First-principles data

| Compound | Space group | Case | Theory | Remark | Result |
|---|---|---|---|---|---|
| tetragonal NbIn | I4/mmm | - | r2SCAN meta-GGA | - | 400–700 nm absorption cross section per volume of a sphere in water in the small-particle limit 9.9 μm²/μm³; 700–1350 nm absorption cross section per volume of a sphere in water in the small-particle limit 4.1 μm²/μm³ |
| hexagonal Hf$_{2}$Co$_{12}$P$_{7}$ | P$\bar{6}$ | - | r2SCAN meta-GGA | - | net spin moment 0.34 μ_B/atom |
| rhombohedral MgCu$_{4}$Ge$_{2}$ | R$\bar{3}$m | - | r2SCAN meta-GGA | - | stiffness matrix element C$_{11}$ 180 GPa; stiffness matrix element C$_{12}$ 91.3 GPa; stiffness matrix element C$_{13}$ 59.7 GPa; stiffness matrix element C$_{33}$ 97.4 GPa; stiffness matrix element C$_{44}$ 16.1 GPa; stiffness matrix element C$_{14}$ 16.5 GPa |
| MgAuPdZn | F-43m | - | DFT-LDA | - | average DOS within approximately ±0.2 eV of the Fermi level 0.319 states/eV per atom; Fermi-surface average of v$_{F}$ 10.96 10⁵ m/s |
| K3InI4 | Cmmm | - | r2SCAN+rVV10 shifted to the HSE06 gap | - | direct optical absorption onset E$_{onset}$ at 1 μm⁻¹ 3.66 eV; calculated E$_{onset}$ − E$_{g}$ 0.03 eV; direct optical absorption onset E$_{onset}$ at 10 μm⁻¹ 4.07 eV; α$_{direct}$ at λ = 589 nm 0.00 per μm; ideal solar conversion efficiency of a 0.5 micron thick PV cell without phonon-assisted absorption 0.7 % |
| monoclinic K$_{2}$CeYTe$_{4}$ | P2/m | - | r2SCAN+rVV10 | - | electron effective mass 12.00 mₑ |
| monoclinic InGa$_{2}$As$_{3}$ | Cc | hole carriers | r2SCAN+SOC | The undoped crystal's own electrons and holes change the coefficient by 10 μV/K or more up to 10¹⁸ per cm³ at 900 K, and the second set's often at heavier doping and lower temperature too. Those values hang on the gap, and on giving electrons and holes the same relaxation time. r2SCAN usually makes a gap too narrow. HSE06 gives these bands a gap of 0.91 eV | highest power factor normalised by the relaxation time at 300 K 7.9 ×10¹⁰ W/(m K² s); highest power factor normalised by the relaxation time at 600 K 28 ×10¹⁰ W/(m K² s); highest power factor normalised by the relaxation time at 900 K 53 ×10¹⁰ W/(m K² s) |
| monoclinic In$_{6}$Se$_{7}$ | P2$_{1}$/m | (100) slab, outermost layer half a layer of Se, subsurface In, In, In, Se, 2 Se, half a layer of Se and In | r2SCAN+rVV10 | - | specific surface energy 0.56 J/m^2 |